Task: estimate the HSE06 with r2SCAN's spin-orbit shift result for 1L-MoSeS/1L-Cu2WS4.
Answer: calculated bandgap of Cu2WS4 2.48 eV and calculated bandgap of MoSeS 1.94 eV